DFT results

Compound	Space group	Method	Remark	Net moment per formula unit [μB]
tetragonal Co1 Cu8	I4/mmm	r2SCAN+rVV10	other calculations of this phase find no net moment	1.79
tetragonal Cr1 Mo1 Pt6	P4/mmm	PBEsol	-	4.24
orthorhombic Ga1 In1 Se3	Cmc2₁	r2SCAN+rVV10	-	0.00
Mg7Fe4O8(OH)10	P-3m1	r2SCAN+rVV10	-	0.00
orthorhombic Co1 Fe4 Ni3	Fmm2	PBEsol	not the ground state	0.00
trigonal Ca1 Fe2 Ge2 O8	P3̄	PBE+U	-	0.00
hexagonal Ag1 La3 S7 Si1	P6₃	r²SCAN	-	0.00
MgAl2S4	R-3m	r²SCAN	-	0.00
TlTeBrF6	R3m	r2SCAN+rVV10	-	0.00
rhombohedral Cu1 Nb1 O3	R3c	r²SCAN	-	0.00
tetragonal Al1 Ge1 Mn4 Sn1	P4/nmm	r²SCAN	the magnetic order is undecided	7.27
hexagonal B1 Mn1 Nd1 Ni3	P6/mmm	r²SCAN	4f moments left out; the magnetic order is undecided	4.28